DFT results

HoIrGe2 (space group Immm) | r2SCAN meta-GGA | vibrational entropy (50 K) 18.0 J/(mol K) | vibrational entropy (100 K) 54.8 J/(mol K) | vibrational entropy (200 K) 110.4 J/(mol K) | vibrational entropy (298 K) 147.6 J/(mol K) | vibrational entropy (600 K) 215.6 J/(mol K) | vibrational entropy (1000 K) 266.0 J/(mol K)
KCuNpS3 (space group Cmcm) | r2SCAN meta-GGA | vibrational entropy (50 K) 25.2 J/(mol K) | vibrational entropy (100 K) 72.0 J/(mol K) | vibrational entropy (200 K) 150.0 J/(mol K) | vibrational entropy (298 K) 204.0 J/(mol K) | vibrational entropy (600 K) 304.8 J/(mol K) | vibrational entropy (1000 K) 380.4 J/(mol K)
LiZnPSe4 (space group I-4) | r2SCAN+rVV10 | vibrational entropy (50 K) 37.1 J/(mol K) | vibrational entropy (100 K) 90.3 J/(mol K) | vibrational entropy (200 K) 175.0 J/(mol K) | vibrational entropy (298 K) 234.5 J/(mol K) | vibrational entropy (600 K) 350.0 J/(mol K) | vibrational entropy (1000 K) 437.5 J/(mol K)
BaAl4As2O12 (space group I4/m) | r2SCAN meta-GGA | vibrational entropy (50 K) 11 J/(mol K) | vibrational entropy (100 K) 44 J/(mol K) | vibrational entropy (200 K) 142 J/(mol K) | vibrational entropy (298 K) 249 J/(mol K) | vibrational entropy (600 K) 511 J/(mol K) | vibrational entropy (1000 K) 735 J/(mol K)
leiteite (zinc metaarsenite) (ZnAs2O4) | r2SCAN+rVV10 | vibrational entropy (50 K) 16.8 J/(mol K) | vibrational entropy (100 K) 49.0 J/(mol K) | vibrational entropy (200 K) 108.5 J/(mol K) | vibrational entropy (298 K) 156.8 J/(mol K) | vibrational entropy (600 K) 261.8 J/(mol K) | vibrational entropy (1000 K) 346.5 J/(mol K)
trirutile Cr2TeO6 | r2SCAN+U | vibrational entropy (50 K) 2.7 J/(mol K) | vibrational entropy (100 K) 19.8 J/(mol K) | vibrational entropy (200 K) 73.8 J/(mol K) | vibrational entropy (298 K) 127.8 J/(mol K) | vibrational entropy (600 K) 255.6 J/(mol K) | vibrational entropy (1000 K) 362.7 J/(mol K)
ScSnF7 (space group P2_1/c) | r2SCAN meta-GGA | vibrational entropy (50 K) 13.5 J/(mol K) | vibrational entropy (100 K) 53.1 J/(mol K) | vibrational entropy (200 K) 136.8 J/(mol K) | vibrational entropy (298 K) 205.2 J/(mol K) | vibrational entropy (600 K) 345.6 J/(mol K) | vibrational entropy (1000 K) 456.3 J/(mol K)
PrCrTeO6 (space group P-31c) | r2SCAN+U | vibrational entropy (50 K) 11.7 J/(mol K) | vibrational entropy (100 K) 40.5 J/(mol K) | vibrational entropy (200 K) 104.4 J/(mol K) | vibrational entropy (298 K) 162.9 J/(mol K) | vibrational entropy (600 K) 294.3 J/(mol K) | vibrational entropy (1000 K) 403.2 J/(mol K)